| Compound | Symmetry | Case | Method | Remark | Result |
|---|---|---|---|---|---|
| Cu₄BaAs₂ | R3̄m | (101̄0) slab, slab thickness = 4.8 Å | DFT (PBEsol) | - | calculated VBM–CBM gap 0.00 eV |
| WTeCl4 | P-1 | - | r²SCAN+D3(BJ) | - | lowest optical phonon frequency at Γ (imaginary shown as negative) 27.65 cm⁻¹ |
| Zn₇CaO₈ | P3m1 | +0.75% (101̄0) biaxial strain | DFT (PBEsol) | - | lowest optical phonon frequency at Γ (imaginary shown as negative) 82.57 cm⁻¹ |
| Y₈GeSe₄S₃ | R3̄m | - | r2SCAN meta-GGA | - | bulk modulus B 85 GPa |
| Sn₂PdLa₈ | C2/m | - | r2SCAN meta-GGA | - | real part of the dielectric function at 633 nm -3.7; imaginary part of the dielectric function at 633 nm 19 |
| Er2HfS5 | Pnma | Er vacancy | HSE06 hybrid DFT | 4f levels left out | (+/-) defect level above the top of the valence band 0.70 eV; (+/-) defect level below the bottom of the conduction band 1.37 eV; (-/3-) defect level above the top of the valence band 0.88 eV; (-/3-) defect level below the bottom of the conduction band 1.19 eV |
| Mg2Cd3S4Se | R3m | (11-20) surface, 4.1 Å film | HSE12s | - | calculated VBM–CBM gap 3.30 eV |
| Y3IrAl3Ge2 | P-62m | - | r2SCAN meta-GGA | - | ΔH_f -0.98 eV/atom |
| ZnBiBa₂O₅ | Cmc2₁ | - | r2SCAN meta-GGA | - | visible light transmittance of a 10 nm film 86 %; width of the hyperbolic frequency range 0.63 eV; mean imaginary part of the interband dielectric function from 800 to 2500 nm 0.04 |
| KScTe4 | P4/nbm | - | DFT (PBEsol) | - | ΔH_f -0.83 eV/atom |
| Y₃Si₅ deposited on GaSb(100) | - | - | r²SCAN with HSE06 band edges | this method failed a lab check: a barrier's change between two contacts on one III–V crystal; this method failed a lab check: a barrier's change between two nitrides or other such compounds on Si or Ge | barrier height Φ_Bn 0.28 eV; barrier height Φ_Bp 0.26 eV |
| enargite-type Cu₃PSe₄ | - | Li on the Cu site (Li_Cu), 2a position (0, 0.15, 0), optimal growth conditions for forming this defect | r²SCAN with HSE06 band edges | - | energy of defect formation with the Fermi level at the gap centre 0.07 eV |
| Ga₃GdO₆ | R3 | - | DFT (PBEsol) | - | bulk modulus B 174 GPa |
| ZnCoO₅P | P1̄ | - | r²SCAN+U | - | molecular-field ordering temperature 671 K; Curie–Weiss θ -677 K; magnon bandwidth 87 meV; speed of the fastest magnons 45 km/s |
| TiNF | P3m1 | - | HSE06 hybrid DFT | - | calculated direct band gap 4.37 eV |
| Ca2TaWO6 | P21/c | at 300 K | r²SCAN+U | - | frequency at 50% cumulative lattice thermal conductivity for 100 nm grains 80 cm⁻¹; frequency at 90% cumulative lattice thermal conductivity for 100 nm grains 266 cm⁻¹ |
| CaNb2O6 | Pbcn | - | r2SCAN meta-GGA | - | thermal expansion coefficient along the a axis at 300 K 5.6 10⁻⁶/K; b-axis CTE at 300 K 14.3 10⁻⁶/K; α_c(300 K) 5.7 10⁻⁶/K |
| Zr2Ta3Ga4 | P21/c | - | r2SCAN meta-GGA | - | stiffness matrix element C44 90.1 GPa; stiffness matrix element C55 89.4 GPa; stiffness matrix element C66 105 GPa; stiffness matrix element C15 5.1 GPa; stiffness matrix element C25 -1.4 GPa; stiffness matrix element C35 -5.9 GPa |
| ZnBe2Se3 | Cc | Zn vacancy, in the growth that favours it most | r²SCAN with HSE06 band edges | - | defect formation energy at the valence band maximum (q = +2) 2.11 eV; defect formation energy at the valence band maximum (q = -1) 2.49 eV; defect formation energy at the valence band maximum (q = -2) 3.89 eV |
| InLiCs₂Cl₆ | R3̄m | - | r²SCAN+rVV10 | - | in-plane (ab) electron effective mass 0.67 m_e; conduction-band effective mass along c 9.2 m_e |
| Al₂Y | P6₃/mmc | - | r2SCAN meta-GGA | - | mean imaginary part of the interband dielectric function from 800 to 2500 nm 36 |
| SnPbZnMgTe₄ | P2/m | - | SevenNet-l3i5 (machine-learned potential) | - | ΔH_f -0.39 eV/atom |
| Al₁₂Au₇Y₂ | P3̄ | - | r2SCAN meta-GGA | - | real part of the dielectric function at 633 nm -4.5; imaginary part of the dielectric function at 633 nm 25 |
| AlCuIr₂ | P4/mmm | - | r2SCAN meta-GGA | - | elastic stiffness c13 203.7 GPa; elastic stiffness c33 366.0 GPa; elastic stiffness c44 153.4 GPa; Poisson's ratio (Voigt–Reuss–Hill average) 0.311; polycrystalline longitudinal sound velocity 5.191 km/s; transverse acoustic velocity v_T in polycrystalline form 2.719 km/s |